DFT results

Task: estimate the r2SCAN+rVV10, against HSE06's band edges result for a Be_C center in carbon dioxide phase I (remark: relaxed again to a volume 8% smaller than its try's).
Answer: peak of the defect's emission 1.24 eV and defect's classical barrier to capture 0.32 eV

Task: estimate the r2SCAN meta-GGA result for Rb3NaTiO4 in P21/c.
Answer: electron density of states mass 0.57 m_e, effective density of conduction states at 300 K 1.1e+19 per cm³, distance to the next conduction band 0.80 eV, hole mass 27 m_e, hole density of states mass 23 m_e and effective density of valence states at 300 K 2.7e+21 per cm³

Q: What does r2SCAN meta-GGA give for SrLaMnNbO6 in Pc, monoclinic?
A: The energy of formation is -3.1 eV per atom.

Q: What does HSE06 hybrid DFT give for AlCmO3 in R-3c?
A: The computed least direct gap is 6.13 eV and the computed band gap with spin-orbit coupling is 5.46 eV.

Q: What does r2SCAN+U+rVV10 shifted to the HSE06 gap give for Mg3NiCl8 in R-3m?
A: The onset of direct absorption at 1 per μm is 4.68 eV, the computed onset above band gap is 0.26 eV, the onset of direct absorption at 10 per μm is 5.20 eV, the direct absorption at 589 nm is 0.00 per μm and the efficiency of an ideal solar cell 0.5 μm thick by direct absorption is 0.0 %.

Task: estimate the r2SCAN + SOC result for ordered Zr0.5Ti0.5Se2 in P2/m, monoclinic (remark: The undoped crystal's own electrons and holes change the coefficient by 10 μV/K or more up to 10¹⁹ per cm³ at 300 K, up to 10²⁰ at 600 K and up to 10²⁰ at 900 K, and the second set's often at heavier doping and lower temperature too. Those values hang on the overlap, and on giving electrons and holes the same relaxation time. r2SCAN can close a real gap. HSE06 gives these bands a gap of 0.23 eV).
Answer: undoped Seebeck coefficient (best conducting, 300 K) 18 μV/K, undoped Seebeck coefficient (best conducting, 600 K) -8 μV/K, undoped Seebeck coefficient (best conducting, 900 K) -15 μV/K, undoped Seebeck coefficient (second, 300 K) 9 μV/K, undoped Seebeck coefficient (second, 600 K) 16 μV/K and undoped Seebeck coefficient (second, 900 K) 13 μV/K

Task: estimate the r2SCAN meta-GGA result for DyHoTm2N4 in P2/m, monoclinic (remark: 4f levels left out).
Answer: energy above hull 5 meV/atom and density 10.65 g/cm³

Q: What does r2SCAN meta-GGA give for Cu5Au2Zn5 in C2/m?
A: The unscreened plasma energy of free electrons is 8.14 eV, the least unscreened plasma energy over polarisations is 7.86 eV, the lowest plasmon is 10.76 eV, the plasmonic quality −ε1/ε2 at 633 nm is 2.9, the sunlight absorbed by an opaque piece is 19 % and the daylight through a 10 nm film is 43 %.

Task: estimate the r2SCAN meta-GGA result for Zr6ON in P-31c, trigonal.
Answer: absorption of a small sphere in water (400 to 700 nm) 15 μm²/μm³ and absorption of a small sphere in water (700 to 1350 nm) 4.9 μm²/μm³

Task: estimate the r2SCAN with HSE06 band edges result for a N_P center in BaSi2P2 in P42mc, tetragonal (at the defect's most favorable μ limit).
Answer: formation energy with Fermi level in mid gap 1.53 eV

Q: What does r2SCAN+rVV10 give for ordered K2.5Na0.5P in P63/mmc, hexagonal?
A: The nearest neighbours (Na–P) is 2.65 Å, the nearest neighbours (K–Na) is 3.29 Å and the nearest neighbours (K–P) is 3.29 Å.

Task: estimate the r2SCAN with HSE06 band edges result for Tl on a ZnTe(001) substrate (remark: this method failed a lab check: a barrier's change between two contacts on one III–V crystal; this method failed a lab check: a barrier's change between two nitrides or other such compounds on Si or Ge).
Answer: electron barrier 1.39 eV and hole barrier 0.57 eV